[r²SCAN] InMg₂N₄Nb (Pmn2₁): cell volume V (Z = 2) = 219.2 Å³
[PBEsol] CdHg₃S₄ (P4̄3m): unit-cell volume = 203.9 Å³, number of formula units Z = 1
[PBE] AlIn₃Sb₄ (Cm): unit-cell volume = 556.7 Å³, number of formula units Z = 2, volume per atom = 34.80 Å³
[HSE06] InLuTe₄Tl₂ (I4̄2m): unit cell volume (Z = 2) = 552.5 Å³
[r2SCAN0] GaNb₄S₈ (F4̄3m): cell volume (Z = 4) = 1010 Å³
[SOGGA] Lu₂O₂Sc (I4/mmm): unit-cell volume (Z = 2) = 211.1 Å³
[r²SCAN] B₄CoSc (Pbam): unit cell volume (24 atoms) = 205.4 Å³
[AM05] Al₅Mn (Amm2): volume of the conventional unit cell (Z = 2) = 169.1 Å³
[PBEsol] W4C3 (R-3m): cell volume V (hexagonal axes) = 233.7 Å³, number of atoms in the cell = 21, volume per atom = 11.13 Å³
[SevenNet-l3i5 (machine-learned potential)] α-O₃Ti₂: volume of the conventional unit cell (hexagonal axes, 30 atoms) = 316.5 Å³
[PET-OMat-S (machine-learned potential)] AgAsGa₂S₂ (F222): unit cell volume (Z = 4) = 548.3 Å³, volume per atom = 22.84 Å³
[optB88-vdW] AlBi₄In₃ (R3m): cell volume V (hexagonal axes, 24 atoms) = 938.1 Å³
[PBEsol] Bi₂ClLaO₄ (P4/mmm): unit cell volume = 139.4 Å³, number of formula units Z = 1
[PET-OMat-S (machine-learned potential)] AgHf₂ (Cmcm): unit cell volume (Z = 4) = 244.2 Å³
[r2SCAN+D3(BJ)] Bi₂SSb₂Te₅ (R3m): cell volume (hexagonal axes) = 964.1 Å³, number of formula units Z = 3
[HSEsol] BeSiAs2 (Amm2): unit-cell volume (Z = 8) = 593.0 Å³, volume per atom = 18.53 Å³
[r2SCAN+rVV10] Be₂Te₃Zn (Imm2): unit-cell volume = 290.2 Å³, number of formula units Z = 2, volume per atom = 24.18 Å³
[r²SCAN] Ca₄InMg₄Sr (P4/m): unit-cell volume = 316.6 Å³, number of atoms in the cell = 10
[HSE06+D3(BJ)] Au2SnTe3 (Cmc21) (remark: doubtful: the cells may differ in a second way, such as a distortion that only some of them made, so their differences needn't come from the stated change): cell volume (Z = 4) = 740.6 Å³
[LDA] Co₄CuIn (F4̄3m) (remark: doubtful): conventional cell volume (24 atoms) = 282.0 Å³
[PBEsol] Zn2VO4 (Fd-3m): volume of the unit cell (56 atoms) = 586.1 Å³
[r2SCAN+rVV10] F₂MoO₄Ti (P2₁/m): cell volume V = 191.2 Å³, number of formula units Z = 2
[r²SCAN] CuNi₂O₃ (I4/mmm): unit cell volume (12 atoms) = 109.0 Å³
[r²SCAN] C₂VW (R3̄m): unit cell volume (hexagonal axes) = 116.3 Å³, number of formula units Z = 3
[r2SCAN+rVV10] HfS₂Se₂W (P3̄m1): unit cell volume = 128.2 Å³, number of formula units Z = 1
[r²SCAN] Gd₂In (P6₃/mmc): unit cell volume = 173.2 Å³, number of formula units Z = 2, volume per atom = 28.86 Å³
[revTPSS] hexagonal GaS (remark: it relaxed far from the starting structure): volume of the unit cell (Z = 4) = 213.6 Å³
[SevenNet-0 (machine-learned potential)] Ba3Mg4Au4 (Immm): unit cell volume (22 atoms) = 617.7 Å³, volume per atom = 28.08 Å³
[r²SCAN] MgAlAsSe (R3m): unit cell volume (hexagonal axes, Z = 3) = 293.6 Å³
[PBE+D3(BJ)] InSb₃Te₆ (Pm): volume of the conventional unit cell (Z = 1) = 311.5 Å³
[r²SCAN] rhombohedral Al₄C₃ (R3̄m): conventional cell volume (hexagonal axes) = 240.7 Å³, number of formula units Z = 3
[r2SCAN+U] PbVO3 (Pnma): unit cell volume = 322.8 Å³, number of formula units Z = 4